DFT results

When beta-germanium monotelluride is calculated with r²SCAN, the unit-cell volume (8 atoms) is 212.6 Å³.
We ran HSE06 on ZnIn2Se3S (Cm) and found that its unit-cell volume (Z = 2) is 375.0 Å³ and its volume per atom is 26.78 Å³.
We ran PET-MAD-S 1.6 (machine-learned potential) on Y2ScInN4 (Cmmm) and found that its unit-cell volume is 215.2 Å³ and its number of formula units Z is 2.
When hexagonal MgYNi2 (P6_3/mmc, hexagonal) is calculated with SOGGA11, the unit-cell volume (Z = 2) is 149.2 Å³ and the volume per atom is 18.65 Å³.
When SrIrAl11 (C2/m) is calculated with r²SCAN, the unit-cell volume (26 atoms) is 450.1 Å³ and the volume per atom is 17.31 Å³.
When rhombohedral HgZn3S3Te (R3m, rhombohedral) is calculated with N12, the unit-cell volume (hexagonal axes) is 544.2 Å³ and the number of atoms in the cell is 24.
We ran r2SCAN+rVV10 on tetragonal LaSbOSe2 (P4/nmm, tetragonal) and found that its unit-cell volume (10 atoms) is 239.2 Å³.
When SnGe2CSi8 (C2) is calculated with LDA, the unit-cell volume is 457.4 Å³, the number of atoms in the cell is 24 and the volume per atom is 19.06 Å³.
We ran r²SCAN on hexagonal zirconium(IV) nitride (P6_3/m, hexagonal) and found that its unit-cell volume (14 atoms) is 210.0 Å³.
When triclinic LiLa4MoTc2O12 (P-1, triclinic) is calculated with HSE06, the unit-cell volume (Z = 1) is 252.8 Å³ and the volume per atom is 12.64 Å³.
When tetragonal RbVN2 (I-42d, tetragonal) is calculated with PBEsol, the unit-cell volume is 269.2 Å³ and the number of atoms in the cell is 16.
We ran r²SCAN on MnSe2 (Pa-3) (remark: doubtful) and found that its unit-cell volume (Z = 4) is 268.5 Å³.
We ran PBEsol on orthorhombic Ni2As (Immm, orthorhombic) and found that its unit-cell volume is 75.77 Å³ and its number of atoms in the cell is 6.
We ran r²SCAN on cubic ThIrBi (F-43m, cubic) and found that its unit-cell volume (Z = 4) is 318.2 Å³.
We ran r²SCAN on tetragonal Ta5WMo4 (P4/mmm, tetragonal) and found that its unit-cell volume is 166.6 Å³ and its number of formula units Z is 1.
We ran HSE06 on orthorhombic Sc3In2AlN6 (Amm2, orthorhombic) and found that its unit-cell volume (Z = 2) is 271.3 Å³ and its volume per atom is 11.30 Å³.
We ran r²SCAN on cubic V6CoSb (Pm-3, cubic) and found that its unit-cell volume (8 atoms) is 109.8 Å³.
When tetragonal bismuth chromite (P4mm, tetragonal) is calculated with PBE (remark: not the ground state), the unit-cell volume (5 atoms) is 61.83 Å³.
We ran HSEsol on WC-type vanadium mononitride (P-6m2, hexagonal) and found that its unit-cell volume (Z = 1) is 16.24 Å³.
When tetragonal NiRu (P4/mmm, tetragonal) is calculated with PET-OMat-S (machine-learned potential), the unit-cell volume is 24.67 Å³ and the number of formula units Z is 1.
We ran r²SCAN on monoclinic Zn5Ga16O2N18 (Cm, monoclinic) and found that its unit-cell volume is 1051 Å³ and its number of atoms in the cell is 82.
We ran r²SCAN on monoclinic W2S5O (C2/m, monoclinic) and found that its unit-cell volume is 431.6 Å³, its number of atoms in the cell is 16 and its volume per atom is 26.98 Å³.
We ran HSE06 on monoclinic metaarsenic acid (P2_1/c, monoclinic) and found that its unit-cell volume (20 atoms) is 302.6 Å³ and its volume per atom is 15.13 Å³.
When tetragonal Nb4CrMoB4 (P4/m, tetragonal) is calculated with r²SCAN, the unit-cell volume is 118.2 Å³ and the number of atoms in the cell is 10.
When orthorhombic CaYSc2Si2S2 (Pmmn, orthorhombic) is calculated with r²SCAN, the unit-cell volume (Z = 2) is 319.5 Å³.
When tetragonal Sc4Co3Ga (P4/mmm, tetragonal) is calculated with MACE-MPA-0 (machine-learned potential), the unit-cell volume (8 atoms) is 129.7 Å³.
When monoclinic Nb3Ge5As (C2, monoclinic) is calculated with optPBE-vdW, the unit-cell volume is 301.7 Å³ and the number of atoms in the cell is 18.
When CdGeP2 (P-4m2) is calculated with r²SCAN, the unit-cell volume is 90.01 Å³, the number of formula units Z is 1 and the volume per atom is 22.50 Å³.
When orthorhombic Nb2Be2Si (Fdd2, orthorhombic) is calculated with r²SCAN, the unit-cell volume is 508.0 Å³ and the number of formula units Z is 8.
When monoclinic Ni4VO4(PO4)F2 (P2_1/c, monoclinic) is calculated with r2SCAN+U, the unit-cell volume is 713.6 Å³ and the number of formula units Z is 4.
When rhombohedral CuGePSe (R3m, rhombohedral) is calculated with r²SCAN, the unit-cell volume (hexagonal axes) is 244.1 Å³ and the number of formula units Z is 3.
When FeIr2Ga3 (P4/mmm) is calculated with PBEsol, the unit-cell volume (6 atoms) is 77.93 Å³.